r2SCAN+rVV10 gives hexagonal YGa2(10-11)/cubic Laves phase YRh2(100) a work of separation W_sep of 2.97 J m-2, a shortest film–substrate distance of 2.47 angstrom and a work function difference (YGa2 minus YRh2) of -0.154 eV.

GGA-PBEsol gives Sr5Ta4O15 [P-3m1] a harmonic mean of the directional hole effective masses of 1.514 m_0.

BLYP gives InScS2 [No. 160] an atomic volume of 24.9 Å3/atom.

r2SCAN meta-GGA gives Al7Cu2La3 [No. 166] a calculated energy gap of 0.00 eV.

PET-OMat-S (machine-learned potential) predicts that Sn2Te3 [P1] has an atomic volume of 34.2 Å3/atom.

r2SCAN meta-GGA predicts that Ni2Sr3Si3 [No. 63] has an atomic volume of 22.1 Å3/atom.

r2SCAN shifted to the HSE06 gap gives Nb2Ti2LaNa3O12 [No. 5] a refractive index extrapolated to infinite wavelength of 2.17, an electronic part of the relative permittivity (ε_el) of 4.70, a refractive index n (λ = 589 nm) of 2.24, a long-wavelength Δn of 0.026, a birefringence at 589 nm of 0.029 and an Abbe number of 22.

r2SCAN meta-GGA gives Al5Y4Ba [No. 123] a Ba-site V_zz of -11.5 ×10²¹ V/m², a Ba quadrupolar asymmetry parameter η_Q of 0.00, a magnitude of C_Q(Ba) of 65.7 MHz and a frequency of the uppermost Ba NQR line of 32.8 MHz.

r2SCAN meta-GGA gives AuNb2C [No. 166] (+1.5% isotropic strain within the (10-10) plane) a N(E) within ~0.2 eV of E_F of 0.495 states/eV per atom, an average Fermi velocity of 4.832 10⁵ m/s, an E(ε) − E(0) of 7.031 meV atom⁻¹ and an avg. in-plane stress (+ = tension) of 5.115 GPa.

HSE06 with spin–orbit coupling predicts that holes in Sr2GeSe2S2 [Ama2] has a (S²σ/τ)_max at room temperature of 10 ×10¹⁰ W/(m K² s), a (S²σ/τ)_max at T = 600 K of 17 ×10¹⁰ W/(m K² s) and a (S²σ/τ)_max at T = 900 K of 19 ×10¹⁰ W/(m K² s).

r2SCAN meta-GGA gives AlCuNiZr [No. 186] a density of electronic states at ε_F of 0.52 per eV per atom.

r2SCAN meta-GGA gives Sr2Au4In2Ga [I4/mmm] an atomic volume of 24.2 Å3/atom.

DFT-LDA gives ordered MgBr0.5I1.5 [No. 6] ([010] axis strained uniaxially by +1.5%) (remark: without LO-TO splitting) a maximum zone-center phonon frequency (no LO-TO splitting) of 275 cm-1.

r2SCAN meta-GGA gives Al9Fe3Y [No. 12] an elastic constant C46 of -5.5 GPa.

r2SCAN meta-GGA predicts that a dilute Y impurity in Mn2VTi [No. 123] (remark: it replaces Ti) has an enthalpy of solution at saturation of 1.92 eV, a ΔV on adding the solute of 38.6 Å³ per solute atom and a magnetic moment of the solute atom of -0.2 Bohr magnetons.

HSE06+BSE predicts that Nb2ScYO8 [No. 3] has an E_b (lowest direct exciton) of 0.805 eV, a lowest bright exciton energy of 4.569 eV and a refractive index n at 589 nm with electron-hole interaction of 2.285.